When Sc2Zn [I4/mmm] is calculated with vdW-DF3-opt2, the net moment is 0.00 μB/formula unit.